Computed values

Calculations on AsSbSeTe$_2$ (space group #160) with r2SCAN+rVV10 yield a volume of the unit cell (hexagonal axes) of 431.6 Å³ and a number of formula units Z of 3.

With PBEsol, we obtain for Al3NP2 (space group P-4m2) a volume of the unit cell (Z = 2) of 197.3 Å³.

With r2SCAN, we obtain for Rb$_2$LaNb$_2$O$_7$Cl (space group #123) a volume of the unit cell of 227.6 Å³, a number of atoms in the cell of 13 and a volume per atom of 17.51 Å³.

With rev-vdW-DF2, we obtain for CdI2-type iron dibromide (space group #164) a volume of the unit cell (3 atoms) of 72.64 Å³.

With PBE, we obtain for ordered Cd$_{0.4}$Hg$_{0.2}$Zn$_{0.4}$Te (space group #8) a volume of the unit cell of 670.1 Å³ and a number of atoms in the cell of 20.

With LDA, we obtain for ZrMoSe$_8$ (space group #89) a volume of the unit cell of 217.7 Å³, a number of formula units Z of 1 and a volume per atom of 21.77 Å³.

With PET-OMat-S (machine-learned potential), we obtain for Sn$_3$Ge$_5$ (space group #8) a volume of the unit cell of 459.4 Å³ and a number of formula units Z of 2.

With PBE+D3(BJ), we obtain for indium(II) sulfide (space group #12) a volume of the unit cell of 182.9 Å³, a number of atoms in the cell of 8 and a volume per atom of 22.87 Å³.

Calculations on ordered Al$_2$Zr$_{0.5}$Ti$_{0.5}$O$_5$ (space group #38) with r2SCAN yield a volume of the unit cell (32 atoms) of 340.5 Å³.

Calculations on double perovskite strontium aluminum niobate with PBEsol yield a volume of the unit cell (40 atoms) of 468.2 Å³.

Calculations on YSc$_2$Zn (space group #62) with r2SCAN yield a volume of the unit cell (16 atoms) of 384.6 Å³ and a volume per atom of 24.04 Å³.

Calculations on Cu-MOF-74 (C$_8$H$_2$Cu$_2$O$_6$) with r2SCAN+rVV10 yield a volume of the unit cell (hexagonal axes) of 3592 Å³ and a number of atoms in the cell of 162.

Calculations on HfMoGaC (space group #164) with PBEsol yield a volume of the unit cell of 115.0 Å³, a number of atoms in the cell of 8 and a volume per atom of 14.37 Å³.

Calculations on Mg$_2$ZrO$_4$ (space group #115) with r2SCAN yield a volume of the unit cell (77 atoms) of 884.0 Å³.

Calculations on CuMnVI$_6$ (space group #2) with r2SCAN+U+rVV10 yield a volume of the unit cell (18 atoms) of 611.6 Å³.

Calculations on Tm$_3$Fe$_2$Si$_3$ (space group #63) with PBE yield a volume of the unit cell of 563.2 Å³ and a number of atoms in the cell of 32.

With MACE-MPA-0 (machine-learned potential), we obtain for Co$_2$Ag (space group #123) a volume of the unit cell of 52.25 Å³ and a number of atoms in the cell of 3.

Calculations on La$_4$Cu$_4$O$_4$SSe$_3$ (space group #99) with PET-OMAD-S (machine-learned potential) yield a volume of the unit cell of 276.5 Å³ and a number of atoms in the cell of 16.

With PET-OMAD-S (machine-learned potential), we obtain for Cs$_3$RbNa$_2$As$_2$ (space group #156) a volume of the unit cell of 301.8 Å³ and a number of formula units Z of 1.

Calculations on HoIr (space group #221) with LAK yield a volume of the unit cell of 40.82 Å³, a number of atoms in the cell of 2 and a volume per atom of 20.41 Å³.

With r2SCAN+rVV10, we obtain for Hf$_2$ZrTa$_3$Fe$_6$ (space group #65) a volume of the unit cell (Z = 2) of 356.9 Å³.

With PBEsol, we obtain for In2AsP (space group Cm) a volume of the unit cell (16 atoms) of 427.8 Å³.

Calculations on NaY$_2$F$_7$ (space group #166) with r2SCAN yield a volume of the unit cell (hexagonal axes, Z = 3) of 422.1 Å³.

With PBE, we obtain for MnFeNi (space group #107) (remark: not the ground state) a volume of the unit cell of 66.50 Å³ and a number of atoms in the cell of 6.

With PET-OMat-S+D3(BJ) (machine-learned potential), we obtain for Ba$_2$ULi$_2$S$_5$ (space group #12) a volume of the unit cell (20 atoms) of 470.5 Å³.

Calculations on Zn$_2$HgSeTe$_2$ (space group #156) with PBEsol yield a volume of the unit cell of 169.4 Å³ and a number of atoms in the cell of 6.

With r2SCAN, we obtain for LiRuMoO$_6$ (space group #146) a volume of the unit cell (hexagonal axes) of 295.9 Å³, a number of formula units Z of 3 and a volume per atom of 10.96 Å³.

With r2SCAN, we obtain for CdTiO3 (space group Pna21) a volume of the unit cell of 220.8 Å³ and a number of atoms in the cell of 20.

Calculations on ordered Si$_{0.5}$Ge$_{0.5}$ (space group #6) with PBEsol yield a volume of the unit cell (8 atoms) of 171.6 Å³.

With r2SCANh, we obtain for Lu$_{15}$YO$_{16}$Se$_8$ (space group #8) a volume of the unit cell (80 atoms) of 1301 Å³.

With r2SCAN+rVV10, we obtain for Cd3GeBr8 (space group R-3m) a volume of the unit cell (hexagonal axes) of 1042 Å³ and a number of atoms in the cell of 36.

With r2SCAN, we obtain for SrTl$_2$Se$_2$O$_8$ (space group #166) a volume of the unit cell (hexagonal axes) of 637.8 Å³ and a number of formula units Z of 3.